First-principles data

* Y3Co6Al2 (space group Im-3m): r2SCAN unit cell volume (Z = 4) 707.5 Å³, volume per atom 16.08 Å³
* Chevrel MgMo6S8: PBE unit cell volume (hexagonal axes, 45 atoms) 823.0 Å³